Simulation summary

TeSe in I4/mmm | r2SCAN+rVV10 | energy above hull: 88 meV/atom | cohesive energy: 2.53 eV/atom | states at Fermi level: 0.34 per eV per atom | unenhanced Sommerfeld coefficient: 1.60 mJ/(mol K²) | density: 6.30 g/cm³ | formation energy with spin-orbit coupling: 0.070 eV/atom
Mg₄Rh₇P₆ in Im3̄m | DFT-r2SCAN | energy above hull: 0.0 meV/atom | cohesive energy: 4.68 eV/atom | states at Fermi level: 0.26 per eV per atom | unenhanced Sommerfeld coefficient: 10.5 mJ/(mol K²) | density: 6.89 g/cm³